Computed values

compound & symmetry & theory & result \\
\hline
Mo$_2$TiSi$_6$ & C222 & r2SCAN & imaginary part of the dielectric constant due to interband transitions at 0.5 eV 27; imaginary part of the dielectric constant due to interband transitions at 0.75 eV 29; imaginary part of the dielectric constant due to interband transitions at 1 eV 12; imaginary part of the dielectric constant due to interband transitions at 1.25 eV 9.6; imaginary part of the dielectric constant due to interband transitions at 1.5 eV 15; imaginary part of the dielectric constant due to interband transitions at 2 eV 23 \\
NbTaZr & I4mm & r2SCAN & imaginary part of the dielectric constant due to interband transitions at 3 eV 15; imaginary part of the dielectric constant due to interband transitions at 5 eV 17 \\
Ga$_5$Rh$_3$La$_2$ & Ibam & r2SCAN & imaginary part of the dielectric constant due to interband transitions at 0.5 eV 66; imaginary part of the dielectric constant due to interband transitions at 0.75 eV 45; imaginary part of the dielectric constant due to interband transitions at 1 eV 38; imaginary part of the dielectric constant due to interband transitions at 1.25 eV 27; imaginary part of the dielectric constant due to interband transitions at 1.5 eV 23; imaginary part of the dielectric constant due to interband transitions at 2 eV 16 \\
Zn$_3$Au$_3$Y & R$\bar{3}$ & r2SCAN & imaginary part of the dielectric constant due to interband transitions at 3 eV 14; imaginary part of the dielectric constant due to interband transitions at 5 eV 5.9 \\
GaRuCa$_2$N & P4/mmm & r2SCAN & imaginary part of the dielectric constant due to interband transitions at 3 eV 4.5; imaginary part of the dielectric constant due to interband transitions at 5 eV 4.8 \\
ZnCu$_2$MgSr & Imm2 & r2SCAN & imaginary part of the dielectric constant due to interband transitions at 3 eV 6.2; imaginary part of the dielectric constant due to interband transitions at 5 eV 2.7 \\
GaCu$_2$Mg$_2$ & Immm & r2SCAN & imaginary part of the dielectric constant due to interband transitions at 0.5 eV 46; imaginary part of the dielectric constant due to interband transitions at 0.75 eV 64; imaginary part of the dielectric constant due to interband transitions at 1 eV 39; imaginary part of the dielectric constant due to interband transitions at 1.25 eV 26; imaginary part of the dielectric constant due to interband transitions at 1.5 eV 18; imaginary part of the dielectric constant due to interband transitions at 2 eV 8.5 \\
Ru$_2$MgSi$_2$ & P4/mbm & r2SCAN & imaginary part of the dielectric constant due to interband transitions at 0.5 eV 55; imaginary part of the dielectric constant due to interband transitions at 0.75 eV 25; imaginary part of the dielectric constant due to interband transitions at 1 eV 29; imaginary part of the dielectric constant due to interband transitions at 1.25 eV 19; imaginary part of the dielectric constant due to interband transitions at 1.5 eV 17; imaginary part of the dielectric constant due to interband transitions at 2 eV 13 \\